[r²SCAN+SOC] RuIn₂ (P4/mmm): conventional cell volume (3 atoms) = 63.15 Å³
[PET-OMat-S (machine-learned potential)] NdCoB2 (Pmn21): conventional cell volume = 104.0 Å³, number of atoms in the cell = 8
[r²SCAN+rVV10] Ba₂ZnBr₃Cl₃ (P3): conventional cell volume (Z = 1) = 243.8 Å³, volume per atom = 27.09 Å³
[r2SCAN meta-GGA] Mg2ZrCr (P21/m): conventional cell volume = 168.3 Å³, number of atoms in the cell = 8
[BEEF-vdW] layered perovskite Sr₂RuO₄: conventional cell volume = 198.1 Å³, number of formula units Z = 2, volume per atom = 14.15 Å³
[r²SCAN+D3(BJ)] NbVInC (P3̄m1): conventional cell volume = 115.3 Å³, number of atoms in the cell = 8
[DFT (PBEsol)] Fe₆AlSi (R3̄m): conventional cell volume (hexagonal axes) = 262.4 Å³, number of formula units Z = 3
[PET-OMat-S (machine-learned potential)] ordered HfSn₀.₅Ge₀.₅O₄ (P2): conventional cell volume (12 atoms) = 159.9 Å³
[r2SCAN meta-GGA] TiAl₅ (Cmmm): conventional cell volume = 189.4 Å³, number of formula units Z = 2, volume per atom = 15.78 Å³
[PET-MAD-S 1.6 (machine-learned potential)] HgMg₄S₃Se₂ (Imm2): conventional cell volume = 495.9 Å³, number of formula units Z = 2, volume per atom = 24.80 Å³
[DFT (PBEsol)] Mn6Bi3Se2S (C2/m) (remark: not the ground state): conventional cell volume = 446.9 Å³, number of formula units Z = 2
[r2SCAN meta-GGA] LaMg₄Rh₂ (P4₂/mnm): conventional cell volume = 287.0 Å³, number of atoms in the cell = 14
[r2SCAN meta-GGA] Al3N2Sb (P3m1): conventional cell volume = 188.7 Å³, number of formula units Z = 2
[DFT (PBEsol)] cubic LaAlO₃: conventional cell volume = 53.63 Å³, number of formula units Z = 1, volume per atom = 10.73 Å³
[r²SCAN+rVV10] CaAlC2 (P-1): conventional cell volume (Z = 12) = 629.3 Å³, volume per atom = 13.11 Å³
[DFT (PBEsol)] SrYIn₄ (I4̄m2): conventional cell volume (Z = 2) = 343.4 Å³, volume per atom = 28.62 Å³
[r2SCAN meta-GGA] Y2ScInN4 (I-4m2): conventional cell volume (16 atoms) = 215.0 Å³
[r²SCAN+rVV10] CuPtSe₂ (C2/m): conventional cell volume (16 atoms) = 317.6 Å³
[DFT (PBEsol)] PtCu₃Al (Imm2): conventional cell volume (10 atoms) = 126.1 Å³
[r²SCAN+D3(BJ)] InSbS₃ (Cm): conventional cell volume (Z = 2) = 233.9 Å³
[DFT-LDA] BaSn₂Bi₂ (P3̄m1): conventional cell volume = 174.1 Å³, number of formula units Z = 1
[HISS] Ir₁₀CoNi (I4/mmm) (remark: doubtful: the cell isn't fully relaxed): conventional cell volume = 328.3 Å³, number of atoms in the cell = 24, volume per atom = 13.68 Å³
[SCAN+rVV10] MnZnSe₂ (P4̄m2) (remark: not the ground state): conventional cell volume = 92.70 Å³, number of atoms in the cell = 4
[DFT (PBEsol)] CoIr₃ (Pm3̄m): conventional cell volume (4 atoms) = 52.68 Å³, volume per atom = 13.17 Å³